tetragonal Zr2Co2In (P4/mbm) by DFT-r2SCAN -> volume of the conventional unit cell 174.4 Å³, number of atoms in the cell 10
tetragonal V3FeCo4 (I4/mmm) by MACE-MPA-0 (machine-learned potential) -> volume of the conventional unit cell (Z = 2) 182.8 Å³, volume per atom 11.43 Å³
cubic Au2P (Fd-3m) by PET-OMat-S (machine-learned potential) -> volume of the conventional unit cell 461.0 Å³, number of atoms in the cell 24
rhombohedral Ge4Si3 (R3m) by Tersoff (force field) -> volume of the conventional unit cell (hexagonal axes, Z = 6) 901.4 Å³, volume per atom 21.46 Å³
Sc3Cu3Sb4 (I-43d) by DFT-r2SCAN -> volume of the conventional unit cell 799.6 Å³, number of atoms in the cell 40
orthorhombic Rb4MgNi3F12 (Cmmm) by PBE+U -> volume of the conventional unit cell (Z = 2) 562.8 Å³
cubic BaCu3Ru4O12 (Im-3) by SevenNet-l3i5 (machine-learned potential) -> volume of the conventional unit cell (Z = 2) 433.0 Å³
cubic Rb3VO4 (P-43m) by vdW-DF -> volume of the conventional unit cell (Z = 1) 188.6 Å³
tetragonal Sr2Pt4Ga3Sb (P-4m2) by DFT-r2SCAN -> volume of the conventional unit cell (Z = 1) 206.1 Å³
orthorhombic Be3In2O4 (Pca21) by DFT-r2SCAN -> volume of the conventional unit cell 774.0 Å³, number of atoms in the cell 72
Sr2FeWO6 (Fm-3m) by PET-OMat-S (machine-learned potential) -> volume of the conventional unit cell (40 atoms) 518.1 Å³
orthorhombic Ga2AlAsSb2 (Imm2) by PET-OMAD-S (machine-learned potential) -> volume of the conventional unit cell (Z = 2) 319.7 Å³
ScSi2 (P6/mmm) by r2SCAN-L -> volume of the conventional unit cell 50.35 Å³, number of atoms in the cell 3
rhombohedral Cd4ZnS4Se (R3m) by DFT-HSE06 -> volume of the conventional unit cell (hexagonal axes) 750.5 Å³, number of atoms in the cell 30
rhombohedral Li4CrCl6F (R3m) by r2SCAN+U -> volume of the conventional unit cell (hexagonal axes) 733.3 Å³, number of atoms in the cell 36, volume per atom 20.37 Å³
tetragonal ZnSnO2 (P4/nmm) by rev-vdW-DF2 -> volume of the conventional unit cell 136.7 Å³, number of formula units Z 2
rhombohedral CrRhO3 (R3c) by r2SCAN+U -> volume of the conventional unit cell (hexagonal axes, 30 atoms) 304.8 Å³
TiPdAgIn (F-43m) by DFT-PBE -> volume of the conventional unit cell (16 atoms) 282.3 Å³
monoclinic Y2CuAgSe4 (Pm) by DFT-PBEsol -> volume of the conventional unit cell (Z = 1) 189.8 Å³
Hf5TaNbC3 (P3m1) by DFT-PBEsol -> volume of the conventional unit cell (10 atoms) 159.3 Å³
orthorhombic K2Ni4TeSe3 (Amm2) by DFT-HSE06 -> volume of the conventional unit cell (20 atoms) 427.3 Å³
CaIn2O4 (P-6) by DFT-HSE06 -> volume of the conventional unit cell 266.9 Å³, number of formula units Z 3
orthorhombic LiPd5Bi2 (Pmma) by DFT-r2SCAN -> volume of the conventional unit cell 275.2 Å³, number of atoms in the cell 16
monoclinic Rb3MnGa2O6(OH)4 (P2) by DFT-r2SCAN -> volume of the conventional unit cell (Z = 1) 308.4 Å³
monoclinic Nb2Mo2C3 (C2/m) by DFT-r2SCAN -> volume of the conventional unit cell 169.7 Å³, number of formula units Z 2, volume per atom 12.12 Å³
trigonal HfZrVN3 (P3m1) by mBEEF (remark: not the ground state; doubtful) -> volume of the conventional unit cell 64.15 Å³, number of atoms in the cell 6, volume per atom 10.69 Å³
In6Se7 (P21/m) by DFT-PBEsol -> volume of the conventional unit cell (26 atoms) 658.5 Å³
tetragonal MgInAlS4 (I-4) by PET-OMAD-S (machine-learned potential) -> volume of the conventional unit cell 328.2 Å³, number of formula units Z 2, volume per atom 23.44 Å³
Sc5InN6 (P-3m1) by DFT-PBEsol -> volume of the conventional unit cell 136.4 Å³, number of formula units Z 1
hexagonal Zr6RuTeSe (P-6) by DFT-PBEsol -> volume of the conventional unit cell 181.4 Å³, number of atoms in the cell 9, volume per atom 20.16 Å³
orthorhombic Mg3Zn4S3Se4 (Imm2) by vdW-DF-cx -> volume of the conventional unit cell 656.4 Å³, number of atoms in the cell 28, volume per atom 23.44 Å³
hexagonal MoC (P63mc) by DFT-PBEsol -> volume of the conventional unit cell (Z = 4) 93.62 Å³, volume per atom 11.70 Å³